- MgZrFe₄ [F4̄3m, cubic]: r2SCAN field gradient Vzz (Mg) 0.00 ×10²¹ V/m², field gradient Vzz (Zr) 0.00 ×10²¹ V/m², field gradient Vzz (Fe) -7.18 ×10²¹ V/m², field gradient's asymmetry (Fe) 0.00
- LaCuPO [P4/nmm, tetragonal]: r2SCAN field gradient Vzz (La) 5.94 ×10²¹ V/m², field gradient's asymmetry (La) 0.00, quadrupole coupling size (La) 29.6 MHz, highest NQR line (La) 6.34 MHz, field gradient Vzz (Cu) 0.30 ×10²¹ V/m², field gradient's asymmetry (Cu) 0.00
- SmH₂I [R3̄m, rhombohedral]: r²SCAN+rVV10 field gradient Vzz (I) 9.14 ×10²¹ V/m², field gradient's asymmetry (I) 0.00, quadrupole coupling size (I) 152 MHz, highest NQR line (I) 45.6 MHz
- CrSnTe₃ [P2₁/m, monoclinic]: r²SCAN+rVV10 field gradient Vzz (Cr) 0.87 ×10²¹ V/m², field gradient's asymmetry (Cr) 0.51, quadrupole coupling size (Cr) 3.17 MHz, highest NQR line (Cr) 1.65 MHz, field gradient Vzz (Sn) -2.04 ×10²¹ V/m², field gradient's asymmetry (Sn) 0.87
- Mg₆Rh₂Cu [P3̄m1, trigonal]: r2SCAN field gradient Vzz (Rh) -1.41 ×10²¹ V/m², field gradient's asymmetry (Rh) 0.00, field gradient Vzz (Cu) 0.86 ×10²¹ V/m², field gradient's asymmetry (Cu) 0.00, quadrupole coupling size (Cu) 4.57 MHz, highest NQR line (Cu) 2.28 MHz
- YbAg₂ [I4/mmm, tetragonal]: r2SCAN field gradient Vzz (Ag) -1.15 ×10²¹ V/m², field gradient's asymmetry (Ag) 0.08
- Ac₂Pt₃GaSi₄ [P4̄m2, tetragonal]: r2SCAN field gradient Vzz (Ac) -11.0 ×10²¹ V/m², field gradient's asymmetry (Ac) 0.62, field gradient Vzz (Ga) -8.71 ×10²¹ V/m², field gradient's asymmetry (Ga) 0.00, quadrupole coupling size (Ga) 36.0 MHz, highest NQR line (Ga) 18.0 MHz
- LiUCl6 [C2]: r²SCAN+rVV10 field gradient Vzz (Li) -0.038 ×10²¹ V/m², field gradient's asymmetry (Li) 0.16, quadrupole coupling size (Li) 0.037 MHz, highest NQR line (Li) 0.018 MHz
- Ca2LaZn6 [P6/mmm]: r2SCAN field gradient Vzz (Ca) -0.46 ×10²¹ V/m², field gradient's asymmetry (Ca) 0.00, quadrupole coupling size (Ca) 0.453 MHz, highest NQR line (Ca) 0.097 MHz, field gradient Vzz (La) -7.27 ×10²¹ V/m², field gradient's asymmetry (La) 0.00
- La₂Au₃InGe₄ [P4̄m2, tetragonal]: r2SCAN field gradient Vzz (La) 3.95 ×10²¹ V/m², field gradient's asymmetry (La) 0.44, quadrupole coupling size (La) 19.7 MHz, highest NQR line (La) 4.14 MHz, field gradient Vzz (In) -11.2 ×10²¹ V/m², field gradient's asymmetry (In) 0.00
- Sc₅Pb₃ [P6₃/mcm, hexagonal]: r2SCAN field gradient Vzz (Pb) 26.3 ×10²¹ V/m², field gradient's asymmetry (Pb) 0.20
- Ti3P2S8 [P-3m1]: r²SCAN+rVV10 field gradient Vzz (Ti) -2.49 ×10²¹ V/m², field gradient's asymmetry (Ti) 0.85, quadrupole coupling size (Ti) 14.9 MHz, highest NQR line (Ti) 2.94 MHz, field gradient Vzz (P) -6.92 ×10²¹ V/m², field gradient's asymmetry (P) 0.00